With r2SCAN+rVV10, we obtain for rhombohedral InLaTe2 (R3m, no. 160) an energy above the hull (EAH) of 148 meV/atom, a cohesive energy E_c of 4.15 eV per atom, a D_calc of 5.68 g/cc and a formation energy per atom including spin-orbit coupling of -1.173 eV per atom.

Calculations on hexagonal PtMn3 (P6_3/mmc, no. 194) with r²SCAN yield an E_f of -0.46 eV per atom.

With WC, we obtain for substitutional lanthanum on the strontium site in trigonal RhSrNaF6 (P312, no. 149) (La doping level: 25%) a net magnetic moment of the simulation cell (spin only) of 1 Bohr magnetons and a largest atomic spin magnetic moment of 0.381 Bohr magnetons.

Calculations on MoPd2Au2 (P-3m1) with GGA-PBEsol yield a density of states N(E) averaged over approximately E_F ± 0.2 eV of 0.801 states/eV per atom, a polycrystalline shear modulus in the Voigt-Reuss-Hill approximation of 38.84 GPa, an E_VRH of 109.3 GPa, an elastic stiffness c11 of 277.8 GPa, an elastic stiffness c12 of 219.6 GPa and an elastic stiffness c13 of 127.0 GPa.

With r²SCAN, we obtain for triclinic Pt7Ni4Fe (P-1, no. 2) a first-neighbor distance r(Ni–Pt) of 2.60 Å, a d_NN(Pt–Pt) of 2.61 Å and a first-neighbor distance r(Fe–Pt) of 2.63 Å.

With r2SCAN+rVV10, we obtain for monoclinic AcLa2Tl3Se6 (C2/m, no. 12) an E_f of -1.64 eV per atom.

With r²SCAN, we obtain for rhombohedral Au2Ir3 (R-3m, no. 166) a root mean square Fermi velocity of 5.25 10⁵ m/s, an a-axis plasma frequency of 6.76 eV, an intraband plasma frequency for b-axis polarisation of 6.76 eV and a plasma frequency for light polarized along c of 5.43 eV.

With r²SCAN, we obtain for YAg3Sc2Se6 (C2/m) a m_e* of 1.20 mₑ.

Calculations on triclinic CrLa2LiO6 (P-1, no. 2) with r2SCAN+U yield an average Li Bader charge of 0.90 e, an average La Bader charge of 2.16 e, an average Cr Bader charge of 2.07 e and an average O Bader charge of -1.21 e.

With r²SCAN, we obtain for tetragonal SnZn3Pt4Ba2 (P-4m2, no. 115) a DOS at the Fermi level (SOC included) of 0.43 per eV per atom.

Calculations on cubic ZrAu3NaSe4 (P-43m, no. 215) with r2SCAN+rVV10 yield a m_e* of 0.11 mₑ.

With r²SCAN, we obtain for monoclinic Zr6C3ON2 (C2/m, no. 12) a spectral width of the indefinite-permittivity range of 0.00 eV and a ⟨ε_2^inter⟩ (800–2500 nm) of 27.

With vdW-DF3-opt2, we obtain for Cd2Hg2SeS3 (C2) an E_f of -0.41 eV per atom.

Calculations on SrRhIrSn2 (P4/nmm) with r²SCAN yield a strontium 4d density of states at the Fermi energy per eV per strontium atom of 0.39, a rhodium 4d density of states at the Fermi energy per eV per rhodium atom of 0.35, an iridium 5d density of states at the Fermi energy per eV per iridium atom of 0.52, a tin 5s density of states at the Fermi energy per eV per tin atom of 0.045 and a tin 5p density of states at the Fermi energy per eV per tin atom of 0.40.

Calculations on C8H11FeO5 (P21/m) with r2SCAN+rVV10 yield an E_exfol of 17.4 meV/Å^2, an exfoliation energy of 20 meV/atom, a monolayer ionization energy of 5.40 eV and an electron affinity of an isolated layer of 3.72 eV.

With r2SCAN+rVV10, we obtain for rhombohedral HgIn (01-12) grown on hexagonal MoSe2 (0001) (remark: this method failed a lab check: work of separation) a work of separation of 0.46 J m⁻².

Calculations on cubic AlSb (F-43m, no. 216) with r2SCAN+rVV10 yield a v_L of 4.87 km/s, a transverse sound velocity v_t of 2.76 km/s and a θ_Debye of 295 K. Experimentally, it has a longitudinal speed of sound of 4.91 km/s, a transverse speed of sound of 2.84 km/s and a Debye temperature of 292 K (zincblende, 300 K).

Calculations on orthorhombic Zn6AuTi2 (Cmmm, no. 65) with r²SCAN yield a net magnetization of 0.00 μB/atom.

With the study of a defect (r2SCAN, against HSE06's band edges), we obtain for substitutional sulfur on the chlorine site in hexagonal Rb3As2Cl9 (P6_3/mmc, no. 194) an E_form (mid-gap Fermi level, growth conditions favoring the defect) of 0.39 eV.

With r²SCAN, we obtain for monoclinic Ir2Ni2W (C2/m, no. 12) a tungsten 5d density of states at the Fermi energy per eV per tungsten atom of 0.70, a nickel 3d density of states at the Fermi energy per eV per nickel atom of 1.21 and an iridium 5d density of states at the Fermi energy per eV per iridium atom of 0.97.

Calculations on Ce2(CN2)N2 (P-3m1) (at 300 K) with r²SCAN yield a cubic force at classical thermal amplitudes (% of harmonic) of 15 and a 100 × κ_C/(κ_P + κ_C) of 2.

Calculations on D022 Pt3V (at T = 600 K) with r²SCAN yield a phonon frequency at which cumulative κ_lat reaches 50% of the total of 70 cm-1 and a phonon frequency at which cumulative κ_lat reaches 90% of the total of 152 cm-1.

Calculations on substitutional bromine on the sulfur site (site 2 of 2) in monoclinic AgY4SeS2 (P2/m, no. 10) (1 in every 8 substituted) with r2SCAN+SOC yield a density of states N(E) averaged over approximately E_F ± 0.4 eV of 0.512 states/eV per atom.

Calculations on monoclinic Al6Sr13Ge8O (C2/m, no. 12) with r²SCAN yield a strontium 4d density of states at the Fermi energy per eV per strontium atom of 0.22, an aluminum 3p density of states at the Fermi energy per eV per aluminum atom of 0.28, a germanium 4s density of states at the Fermi energy per eV per germanium atom of 0.003, a germanium 4p density of states at the Fermi energy per eV per germanium atom of 0.18 and an oxygen 2p density of states at the Fermi energy per eV per oxygen atom of 0.019.

Calculations on Fd-3m CoAl2O4(111) on Cmcm Ta3N5(110) with r2SCAN+rVV10 with HSE06 band edges yield a VBO (film − the substrate) of -0.227 eV and a CBO (film − the substrate) of 2.63 eV.

Calculations on Hf3Ni (Pm-3n) with r²SCAN yield an average Hf Bader charge of 0.57 e and an average Ni Bader charge of -1.70 e.

With r2SCAN+rVV10, we obtain for orthorhombic PdMgBa (Cmcm, no. 63) a plasma energy ħω_p of 3.31 eV, a root-mean-square Fermi velocity of 4.67 ×10⁵ m/s, an electrical resistivity times electron MFP of 23.4 ×10⁻¹⁶ Ω m², an ω_p,min of 2.69 eV, a maximum plasma energy ħω_p of 3.65 eV and a product of resistivity and electron mean free path along the most favourable axis of 19.3 ×10⁻¹⁶ Ω m².

Calculations on monoclinic Zn2SrRb2S4 (C2/m, no. 12) (fixed Rb2CaZn2S4 cell) with TASK yield a computed E_g (direct) of 3.982 eV.

With r2SCAN+rVV10, we obtain for monoclinic C6H16Br4Cu2N2 (P2_1/c, no. 14) a vibrational contribution to the free energy at 50 K of 213 meV/atom, a vibrational contribution to the free energy at 100 K of 211 meV/atom, a vibrational contribution to the free energy at 200 K of 201 meV/atom, a vibrational contribution to the free energy at 298 K of 188 meV/atom, a vibrational contribution to the free energy at 600 K of 126 meV/atom and a vibrational contribution to the free energy at 1000 K of 7 meV/atom.

With r2SCAN+rVV10, we obtain for triclinic C13H17N3O4 (P-1, no. 2) a computed smallest direct band-gap energy E_g,dir of 1.97 eV.

Calculations on a neutral Se vacancy in HgIn2Se3 (R3m) with r2SCAN+rVV10 yield a change in total supercell magnetisation on introducing a vacancy of 0.00 Bohr magnetons.

With r²SCAN, we obtain for copper dissolved at low concentration in orthorhombic V3GeC (Cmcm, no. 63) (remark: it replaces Ge) a solution energy referenced to the solute chemical potential at saturation of 0.45 eV and a ΔV of -1.6 Å³ per solute atom.